formula, symmetry, functional, result
RbBrF, I4/mmm, r2SCAN+rVV10, highest Γ-point phonon frequency without LO–TO splitting 294 1/cm; Raman shift of the strongest line from 120 to 400 cm⁻¹ 248 1/cm; differential Raman cross-section per unit volume of the most intense peak between 120 and 400 cm⁻¹ 769.8 10⁻⁹ per cm and steradian; total Raman efficiency S_tot in the 120–400 cm⁻¹ window without LO lines 839.6 10⁻⁹ per cm and steradian; fraction of the full spectrum's integrated Raman intensity due to the strongest line from 120 to 400 cm⁻¹ 82 %
CuLi2PSi, "Amm2, no. 38", r²SCAN, highest Γ-point phonon frequency without LO–TO splitting 538 1/cm; frequency of the lowest-lying optical mode 61 1/cm; root-mean-square vibrational frequency 274 1/cm